DFT results

Sr₃Al₂As₄ (space group C2/c) | AMSET without the carriers' screening of phonons (r²SCAN's bands fitted to HSE06's, with spin-orbit coupling) | n-type carrier mobility at 600 K computed with AMSET: 9 cm² V⁻¹ s⁻¹ | AMSET power factor at 600 K and optimal electron doping: 8.8 μW/(cm K²) | AMSET thermopower at n = 10¹⁹ cm⁻³ and T = 600 K: -415 uV/K | zT_max (n-type, 600 K, assumed κ_lat): 0.38 | μe (AMSET, 600 K, second-best axis): 10 cm² V⁻¹ s⁻¹ | inverse electron lifetime due to polar phonons in the impurity-free crystal at 600 K: 232.3 per ps
Ag₂BeGeSe₄ (space group I4̄) | AMSET without the carriers' screening of phonons (r²SCAN's bands fitted to HSE06's, with spin-orbit coupling) | n-type carrier mobility at 600 K computed with AMSET: 168 cm² V⁻¹ s⁻¹ | AMSET power factor at 600 K and optimal electron doping: 5.5 μW/(cm K²) | AMSET thermopower at n = 10¹⁹ cm⁻³ and T = 600 K: -174 uV/K | zT_max (n-type, 600 K, assumed κ_lat): 0.27 | μe (AMSET, 600 K, second-best axis): 158 cm² V⁻¹ s⁻¹ | inverse electron lifetime due to polar phonons in the impurity-free crystal at 600 K: 51.1 per ps